DFT results

Compound  Space group  System  Theory  Result
Y2Ti2Ge2C  I4/mmm  -  DFT-r2SCAN  distance to the convex hull 5 meV atom⁻¹; E$_{coh}$ per atom 5.67 eV atom⁻¹; density of states at the Fermi energy 0.36 per eV per atom; unrenormalized Sommerfeld coefficient γ$_0$ 6.02 mJ/(mol K²); ρ$_{calc}$ 5.47 g/cm3
Rh$_4$CuZnGa$_2$  P4/mmm  P4/mmm order with 67% unlike pairs  PBEsol+DMFT  electronic specific heat coefficient 13.232 mJ/(mol K²)
NaLi$_3$GeO$_4$  I4$_1$/a  -  DFT-r2SCAN  vibrational entropy at 50 K 8.1 J/(mol K); vibrational entropy at 100 K 36.0 J/(mol K); vibrational entropy at 200 K 100.8 J/(mol K); vibrational entropy at 298 K 160.2 J/(mol K); vibrational entropy at 600 K 291.6 J/(mol K); vibrational entropy at 1000 K 400.5 J/(mol K)
Ti$_2$VSe$_6$  C2/m  -  PBEsol+DMFT  electronic specific heat coefficient 21.465 mJ/(mol K²)